{"formula": "CdEuPb", "sg": "P63mc", "case": "dilute-limit Mn incorporation", "xc": "DFT-r2SCAN", "remark": "it replaces Cd", "heat of solution ΔH_sol at the solubility limit [eV]": 0.27, "volume change ΔV [Å³ per solute atom]": -7.0, "impurity moment μ_imp [μ_B]": -4.3}
{"formula": "Cu5In", "sg": "Cmmm", "xc": "DFT-r2SCAN", "N_3d(EF) of Cu in states/(eV·Cu atom)": 0.098, "N_5s(EF) of In in states/(eV·In atom)": 0.11, "N_5p(EF) of In in states/(eV·In atom)": 0.47}
{"formula": "NaAsBr4", "sg": "C2/c", "xc": "r2SCAN+rVV10", "m*_DOS,h [m0]": 2.1, "effective density of states at the valence band edge at room temperature [cm⁻³]": 7.9e+19, "ΔE(VB1–VB2) [eV]": 0.08}
{"formula": "Ba3CrO9Sn2", "sg": "C2/m", "xc": "r2SCAN+U", "n-type DOS effective mass [m0]": 6.6, "CB effective density of states at room temperature [cm⁻³]": 4.3e+20, "energy of the next same-spin conduction band above the lowest conduction band [eV]": 1.58, "hole mass [m0]": 5.3, "m*_DOS,h [m0]": 5.1, "effective density of states at the valence band edge at room temperature [cm⁻³]": 2.9e+20}
{"formula": "Al2AmS4", "sg": "Cccm", "xc": "DFT-r2SCAN", "formation energy [eV/atom]": -1.57}
{"formula": "copper molybdate-III", "case": "Pd_Cu defect, 1-in-4 replacement", "xc": "DFT-r2SCAN", "remark": "not the ground state", "calculated maximum gap around the Fermi energy [eV]": 0.429}
{"formula": "CaO6SrV2", "sg": "Pmc21", "xc": "r2SCAN+U", "energy above the convex hull [meV atom⁻¹]": 30, "density ρ [g/cm^3]": 4.84}
{"formula": "InAl3P4", "sg": "P-43m", "case": "Ce on In's site, in the growth that favours it most", "xc": "r2SCAN with HSE06 band edges", "energy of defect formation with the Fermi level at the gap centre [eV]": 2.60}
{"formula": "Ag5Al3", "sg": "P1", "xc": "DFT-r2SCAN", "CIELAB lightness": 88, "a* value": 0.00, "yellowness (b*)": 1, "C*": 1}
{"formula": "IrOSc3", "sg": "Cmcm", "xc": "DFT-r2SCAN", "G [GPa]": 55.3, "modulus of elasticity in tension [GPa]": 146, "lateral contraction ratio ν": 0.32, "density ρ [g/cm^3]": 7.07, "modulus of hydrostatic compression [GPa]": 131, "universal anisotropy factor AU": 0.47}
{"formula": "Rb2NaFeOF5", "sg": "I4mm", "xc": "r2SCAN+U", "2p-projected electron count per F site in the occupied bands": 5.7, "VBM-referenced center of mass of the occupied F 2p partial DOS [eV]": -2.25}
{"formula": "Ba2Bi2O7", "sg": "Imma", "xc": "DFT-r2SCAN", "average Ba Bader charge [e]": 1.62, "average Bi Bader charge [e]": 2.59, "average O Bader charge [e]": -1.20}
{"formula": "AlBaHSi", "sg": "P3m1", "xc": "r2SCAN shifted to the HSE06 gap", "calculated blueshift of the absorption onset from the bandgap [eV]": 0.44, "photon energy hν at the 10 per micron onset of direct absorption [eV]": 1.74, "absorption coefficient at 589 nm from direct transitions [per μm]": 17, "ideal PCE at 0.5 μm absorber thickness (direct transitions only) [%]": 19.9}
{"formula": "orthorhombic SiP", "sg": "Cmc21", "xc": "HSE06+SOC", "electrical conductivity per relaxation time σ/τ of the undoped material at 900 K [×10¹⁸ per Ω m s]": 0.00013}
{"formula": "ZnSn2O2(PO4)2", "sg": "Fdd2", "xc": "DFT-r2SCAN", "n-type DOS effective mass [m0]": 0.43, "CB effective density of states at room temperature [cm⁻³]": 7e+18, "gap to the next-higher conduction band [eV]": 1.73, "hole mass [m0]": 13, "m*_DOS,h [m0]": 15, "effective density of states at the valence band edge at room temperature [cm⁻³]": 1.5e+21}
{"formula": "Co2NNiPt", "sg": "P4/mmm", "xc": "r2SCAN+SOC", "orbital magnetic moment of nitrogen with spins along c [μ_B]": 0.004, "m_orb(Ni) for M ∥ [110] [μ_B]": 0.008}